With r2SCAN meta-GGA, we obtain for Sr3Sc4O8 in R-3m a variation of reflectance R with polarisation at 633 nm of 0 points, an imaginary part of the interband dielectric function averaged over 800–2500 nm of 3.2, a ⟨σ_abs⟩/V over the 700–1350 nm band for a small sphere in H₂O of 44.8 μm² per μm³ and a ⟨σ_abs⟩/V over the 400–700 nm band for a small sphere in H₂O of 5.0 μm² per μm³.

With HSE06 + spin-orbit coupling, we obtain for the GaSb/InAlAs (In fraction 0.0625) heterojunction, (110) orientation, at the in-plane lattice constant of In₀.₅₅₃Ga₀.₄₄₇As a conduction-band offset (In₀.₀₆₂₅Al₀.₉₃₇₅As minus GaSb) of 0.0805 eV, a valence-band offset (GaSb minus In₀.₀₆₂₅Al₀.₉₃₇₅As) of 1.30 eV, a computed energy gap of GaSb of 0.402 eV and a computed energy gap of In₀.₀₆₂₅Al₀.₉₃₇₅As of 1.79 eV.